According to perturbation theory (r2SCAN), WTeSe (space group P3̄m1) has an electronic relative permittivity ε_el provided to AMSET of 12.8.
At the perturbation theory (r2SCAN) level, half-Heusler YPtSb (temperature: 900, bands: hse06, carriers: holes, doping: 19) shows an electronic relative permittivity ε_el provided to AMSET of 17.9.